First-principles data

r2SCAN run on MoIr3 in Pmmn finished: L* value = 83, a* coordinate in CIELAB color space = 0.00, b* (CIELAB color) = -2, chroma in the CIE L*a*b* colour space = 2
r2SCAN run on AgInSn in Cm finished: L* value = 89, a* coordinate in CIELAB color space = 0.00, b* (CIELAB color) = 0.00, chroma in the CIE L*a*b* colour space = 0.00
r2SCAN run on Y3RuIn in Fmmm finished: L* value = 77, a* coordinate in CIELAB color space = 0.00, b* (CIELAB color) = 2, chroma in the CIE L*a*b* colour space = 2
r2SCAN run on PuPdPt2 intermetallic in P4/mmm, #123 finished: L* value = 79, a* coordinate in CIELAB color space = -2, b* (CIELAB color) = 0.00, chroma in the CIE L*a*b* colour space = 2
r2SCAN run on Ag3Ga3Sn intermetallic in P6_3/mmc, #194 finished: L* value = 90, a* coordinate in CIELAB color space = 3, b* (CIELAB color) = 0.00, chroma in the CIE L*a*b* colour space = 3
r2SCAN run on In in P4132 finished: L* value = 96, a* coordinate in CIELAB color space = 0.00, b* (CIELAB color) = 0.00, chroma in the CIE L*a*b* colour space = 0.00
r2SCAN run on BaMg6Zn6 in Immm finished: L* value = 92, a* coordinate in CIELAB color space = -1, b* (CIELAB color) = 0.00, chroma in the CIE L*a*b* colour space = 1
r2SCAN run on V4ZnC3 in P63/mmc finished: L* value = 80, a* coordinate in CIELAB color space = -1, b* (CIELAB color) = 8, chroma in the CIE L*a*b* colour space = 8
r2SCAN run on T2 phase W5SiB2 finished: L* value = 84, a* coordinate in CIELAB color space = 0.00, b* (CIELAB color) = 14, chroma in the CIE L*a*b* colour space = 14
r2SCAN run on Ca2AgGa3 in Fmmm finished: L* value = 80, a* coordinate in CIELAB color space = 1, b* (CIELAB color) = 11, chroma in the CIE L*a*b* colour space = 11
r2SCAN run on Y2Pd4ZnAl3 in P-4m2 finished: L* value = 84, a* coordinate in CIELAB color space = -1, b* (CIELAB color) = 17, chroma in the CIE L*a*b* colour space = 17
r2SCAN run on ScIrPtSn in F-43m finished: L* value = 69, a* coordinate in CIELAB color space = 1, b* (CIELAB color) = 3, chroma in the CIE L*a*b* colour space = 3